Simulation summary

CuMoO3 (R-3c, #167) by r2SCAN+U → total magnetic moment 1.0 μB/formula unit
Pt4BeZn2 (P4/mmm, #123) by r²SCAN → total spin moment per formula unit 0.00 μB
Sc2Mg2Zn (I4/mmm, #139) by r²SCAN → total magnetic moment per formula unit 0.00 μ_B
BaV2B2O7 (Cmcm) by r²SCAN → magnetic moment 0.00 μB per formula unit
Zr9Pb2C8 (P-3m1) by r²SCAN → total magnetic moment per formula unit 0.00 μ_B
Cu2Ti3W(PO4)6 (P1, #1) by r2SCAN+U → magnetic moment per formula unit 2.00 μB
NbCoNiAl (F-43m, #216) by PBEsol+SOC (remark: other calculations of this phase find no net moment) → magnetic moment per formula unit 0.82 μB
ZnGeO3 (C2/c, #15) by HSE → net magnetic moment 0.00 μB per formula unit
BaTa2Si4O14 (Cmm2, #35) by r²SCAN → net magnetic moment 0.00 μB/formula unit
Th(PO4)Br (P2_1/c, #14) by r2SCAN+rVV10 → magnetic moment per formula unit 0.00 μB
SnTe5 (P2/m, #10) by r2SCAN+rVV10 → net magnetic moment 0.00 μB/formula unit
KFeP (P4/nmm, #129) by r²SCAN → magnetic moment 0.00 μB/formula unit
MnPtCoAl (F-43m, #216) by HSE12s → magnetic moment 5.87 μB per formula unit
PtS2Br6 (P-1, #2) by r2SCAN+rVV10 → total spin moment per formula unit 0.00 μB
Mg3Ga4Al2Te12 (C2, #5) by r²SCAN → total spin moment 0.00 μB/formula unit
FeB2N3 (R32, #155) by r²SCAN (remark: another spin order may be lower) → magnetic moment 2.01 μB/formula unit
GeSbH4Cl3 (P1, #1) by r2SCAN+D4 → magnetic moment 0.00 μB/formula unit
H2CrO2 (Cmc2_1, #36) by HSEsol (remark: not the ground state) → magnetic moment 4.0 μB per formula unit
Ni3GaAl (C2/m, #12) by r²SCAN → total spin moment 0.00 μB per formula unit
Ba4In6O13 (Iba2) by HSE → net magnetic moment 0.00 μB per formula unit
Sm2MnScO6 (P2_1/c, #14) by r2SCAN+U (remark: 4f moments left out) → net moment 0.00 μB/formula unit
CuPt-ordered GaAlAs2 (R3m) by r²SCAN → total magnetic moment 0.00 μB per formula unit
Na8MnO (P-3m1, #164) by r²SCAN → net magnetic moment 0.00 μB per formula unit
half-Heusler LiMgSb by r2SCAN+rVV10 → magnetic moment 0.00 μB/formula unit
BaAu4Sb2 (R-3m, #166) by r2SCAN+rVV10 → magnetic moment 0.00 μB per formula unit
Ta4Pd8C (Cmmm, #65) by r²SCAN → magnetic moment 0.00 μB per formula unit
Ti12O7 (R-3, #148) by r²SCAN → net magnetic moment 0.00 μB per formula unit
CrIr2Ni9 (P4/mmm, #123) by HSE (remark: another spin order may be lower) → net moment per formula unit 14.56 μB
Ru5Sn2Si (I4/mmm, #139) by r²SCAN (remark: doubtful: it relaxed to a cell whose proportions differ from the given one's by over 8%; another spin order may be lower) → total magnetic moment 3.34 μB per formula unit
Ca3Au2Zn2P4 (P-3m1, #164) by r2SCAN+rVV10 → total spin moment per formula unit 0.00 μB
TiTaMo (P3m1, #156) by r²SCAN → total magnetic moment 0.00 μB per formula unit
spinel ZnV2O4 by r2SCAN+rVV10 (remark: not the ground state) → magnetic moment 4.00 μB/formula unit